{"formula": "orthorhombic Sc₃RhGaAl₂Sn₂", "sg": "Amm2, no. 38", "xc": "HSE06", "unit-cell volume [Å³]": 348.4, "number of formula units Z": 2}